{"compound": "Ba2BiO4", "space_group": "C2, no. 5", "method": "r²SCAN shifted to the HSE06 gap", "long-wavelength limit of the optical refractive index n_∞": 2.52, "optical permittivity ε_opt": 6.34, "static electronic birefringence": 0.529, "Δn(589 nm)": 1.445, "optical absorption edge at 1 μm⁻¹ (direct transitions only) [eV]": 1.38, "calculated absorption threshold measured from the band-gap energy [eV]": 0.70}
{"compound": "RbK2Tl3I6", "space_group": "C2/m", "method": "r²SCAN+rVV10 shifted to the HSE06 gap", "long-wavelength limit of the optical refractive index n_∞": 2.00, "optical permittivity ε_opt": 4.01, "real refractive index (589 nm)": 2.09, "static electronic birefringence": 0.006, "Δn(589 nm)": 0.009, "ν_d": 16}
{"compound": "Er2Co(SO4)2(TeO3)2", "space_group": "P-1, no. 2", "method": "r²SCAN+U shifted to the HSE06 gap", "long-wavelength limit of the optical refractive index n_∞": 1.82, "optical permittivity ε_opt": 3.31, "real refractive index (589 nm)": 1.85, "static electronic birefringence": 0.084, "Δn(589 nm)": 0.093, "ν_d": 44}
{"compound": "CsKSiTeS2", "space_group": "C2/m, no. 12", "method": "r²SCAN+rVV10 shifted to the HSE06 gap", "long-wavelength limit of the optical refractive index n_∞": 2.02, "optical permittivity ε_opt": 4.08, "real refractive index (589 nm)": 2.10, "static electronic birefringence": 0.205, "Δn(589 nm)": 0.263, "ν_d": 16}
{"compound": "C10H12Cl2N4O2Zn", "space_group": "P-1, no. 2", "method": "r²SCAN+rVV10 shifted to the HSE06 gap", "long-wavelength limit of the optical refractive index n_∞": 1.74, "optical permittivity ε_opt": 3.04, "real refractive index (589 nm)": 1.78, "static electronic birefringence": 0.308, "Δn(589 nm)": 0.345, "ν_d": 26}
{"compound": "ZnS2O6Cl2", "space_group": "P-3, no. 147", "method": "r²SCAN+rVV10 shifted to the HSE06 gap", "long-wavelength limit of the optical refractive index n_∞": 1.61, "optical permittivity ε_opt": 2.58, "real refractive index (589 nm)": 1.62, "static electronic birefringence": 0.123, "Δn(589 nm)": 0.134, "ν_d": 53}
{"compound": "KSc(C2O4)2·2H2O", "space_group": "P6222, no. 180", "method": "r²SCAN+rVV10 shifted to the HSE06 gap", "long-wavelength limit of the optical refractive index n_∞": 1.54, "optical permittivity ε_opt": 2.38, "real refractive index (589 nm)": 1.56, "static electronic birefringence": 0.023, "Δn(589 nm)": 0.023, "ν_d": 44}
{"compound": "Cu(BF4)F", "space_group": "P4/n, no. 85", "method": "r²SCAN shifted to the HSE06 gap", "long-wavelength limit of the optical refractive index n_∞": 1.44, "optical permittivity ε_opt": 2.08, "real refractive index (589 nm)": 1.45, "static electronic birefringence": 0.110, "Δn(589 nm)": 0.121, "ν_d": 63}
{"compound": "HgMnI3", "space_group": "P-1, no. 2", "method": "r²SCAN+U+rVV10 shifted to the HSE06 gap", "long-wavelength limit of the optical refractive index n_∞": 2.25, "optical permittivity ε_opt": 5.06, "real refractive index (589 nm)": 2.46, "static electronic birefringence": 0.405, "Δn(589 nm)": 0.661, "ν_d": 5.2}
{"compound": "La2MnSbO7", "space_group": "Imma", "method": "r²SCAN+U shifted to the HSE06 gap", "long-wavelength limit of the optical refractive index n_∞": 2.07, "optical permittivity ε_opt": 4.29, "real refractive index (589 nm)": 2.19, "static electronic birefringence": 0.144, "Δn(589 nm)": 0.146, "optical absorption edge at 1 μm⁻¹ (direct transitions only) [eV]": 2.25}
{"compound": "PbTaNbO6", "space_group": "P-31c, no. 163", "method": "r²SCAN shifted to the HSE06 gap", "long-wavelength limit of the optical refractive index n_∞": 2.18, "optical permittivity ε_opt": 4.77, "real refractive index (589 nm)": 2.26, "static electronic birefringence": 0.055, "Δn(589 nm)": 0.053, "ν_d": 23}
{"compound": "Bi2MnF12", "space_group": "P1, no. 1", "method": "r²SCAN+U shifted to the HSE06 gap", "long-wavelength limit of the optical refractive index n_∞": 1.80, "optical permittivity ε_opt": 3.24, "real refractive index (589 nm)": 1.88, "static electronic birefringence": 0.072, "Δn(589 nm)": 0.108, "ν_d": 9.5}